Compound  Symmetry  Functional  Result
orthorhombic La$_{4}$FeSn  Immm, #71  r²SCAN  site-averaged Fe spin moment (incl. induced contributions) 1.53 Bohr magnetons
triclinic ZnMnP$_{2}$O$_{7}$  P$\bar{1}$, #2  HSE  max abs(m) in Mn atomic spheres 4.12 Bohr magnetons